DFT results

| Compound | Symmetry | System | Theory | Volume per atom [Å³/atom] |
|---|---|---|---|---|
| Ti2V2Si2C | Cm | at 9 GPa | PET-OMAD-S (machine-learned potential) | 12 |